Task: estimate the HSE06+SOC result for the interface of In0.625Ga0.375As0.5625P0.4375 with InP grown on InP(110).
Answer: conduction band discontinuity ΔEc (positive if higher in the second layer) 0.194 eV, valence band discontinuity ΔEv (positive if higher in the first layer) 0.301 eV, calculated Eg(first layer) 0.889 eV and calculated Eg(second layer) 1.384 eV

Q: What does DFT (r2SCAN) give for amorphous W-Si-N (20 at.% Si and 20 at.% N, balance W) (remark: a learned potential made the glass)?
A: The isochoric specific heat capacity from harmonic phonons at 500 K is 0.196 J/(g K) and the isochoric specific heat capacity from harmonic phonons at 600 K is 0.200 J/(g K).

Task: estimate the DFT (r2SCAN) result for In2Mg2Sr (I4/mmm).
Answer: D(EF) 0.53 per eV per atom

Task: estimate the DFT (r2SCAN) result for distrontium germanide (Fm-3m) (T = 600 K).
Answer: cubic anharmonic force as a percentage of the harmonic force at classical thermal displacements 28, 100 × τ_4ph⁻¹/τ_total⁻¹ for heat-carrying modes 13 and percentage of lattice thermal conductivity from wave-like tunnelling 8

Q: What does DFT (r2SCAN) give for Ni2TaTi3 (P4/mmm)?
A: The EFG tensor eigenvalue Vzz for Ta is 1.67 ×10²¹ V/m², the η of the EFG at Ta is 0.00, the Ta quadrupolar coupling magnitude is 128 MHz, the highest pure quadrupole resonance frequency of tantalum is 27.4 MHz, the EFG tensor eigenvalue Vzz for Ni is -1.61 ×10²¹ V/m² and the η of the EFG at Ni is 0.00.

Task: estimate the DFT (r2SCAN) result for amorphous SiO2/HfO2 with an oxide layer of 50% Ag and 50% Ti (remark: a learned potential made the glass).
Answer: threshold voltage shift -0.655 V, increase in total thickness (Δd) 2.18 angstrom and energy difference ΔE per cation relative to the parent oxide crystal 0.022 eV

Q: What does WC give for a Cl atom occupying a Se lattice site (ClSe) in CoTi3Zr3Se2 (P-62m) (25% Cl substitution)?
A: The mean density of states in a window of roughly ±0.4 eV centred on EF is 0.813 states/eV per atom.

Task: estimate the DFT (r2SCAN) result for Ga2CoFe (P4/mmm).
Answer: shear modulus G 46.7 GPa, modulus of elasticity 128 GPa, Poisson ratio (ν) 0.37, crystal density 8.75 g cm⁻³, bulk modulus of elasticity 160 GPa and universal anisotropic index 23

Q: What does DFT (r2SCAN) give for RbEu2F7 (Cmmm)?
A: The separation of the two highest valence bands in the VBM spin channel is 0.01 eV and the energy distance to the opposite-spin VBM is 0.05 eV.

Task: estimate the DFT (r2SCAN) result for Ca2Cu3AuGa4 (P-4m2).
Answer: volume-specific absorption cross-section σ_abs/V of a small sphere in H₂O (400–700 nm) 28 μm²/μm³ and volume-specific absorption cross-section σ_abs/V of a small sphere in H₂O (700–1350 nm) 3.7 μm²/μm³

Task: estimate the r2SCAN+D3(BJ) result for ordered WS1.25Se0.75 (P3m1) (at 0.5 GPa).
Answer: softest optical mode frequency at q = 0 (negative if unstable) 17.92 cm^-1

Task: estimate the r2SCAN+rVV10 result for the thallium gallium telluride(110) surface (I4/mcm).
Answer: surface energy 0.31 J m-2